DFT results

| formula | symmetry | method | result |
|---|---|---|---|
| lanthanum gallium antimonide (LaGaSb2) | C2221 | r²SCAN+rVV10 | states at the Fermi level per eV per atom of its element (La 5d) 0.12; states at the Fermi level per eV per atom of its element (La 4f) 0.053; states at the Fermi level per eV per atom of its element (Ga 4s) 0.026; states at the Fermi level per eV per atom of its element (Ga 4p) 0.14; states at the Fermi level per eV per atom of its element (Sb 5s) 0.014; states at the Fermi level per eV per atom of its element (Sb 5p) 0.25 |
| palladium gold fluoride (PdAuF5) | P-1 | r2SCAN meta-GGA | computed band gap 0.56 eV |